- tetragonal CuCd2GaTe4 (copper cadmium gallium telluride) (space group I-42m): r2SCAN+rVV10 theoretical least direct gap 0.80 eV, theoretical band gap with spin-orbit coupling 0.58 eV
- AgTiO(AsO4) (space group C2/c): r²SCAN theoretical least direct gap 1.82 eV
- triclinic Mg3Ti9O20 (magnesium titanium oxide) (space group P1): HSE theoretical least direct gap 0.94 eV
- CaPtH6 (space group R-3m): HSE theoretical least direct gap 4.45 eV, theoretical band gap with spin-orbit coupling 2.94 eV, theoretical least direct gap with spin-orbit coupling 4.35 eV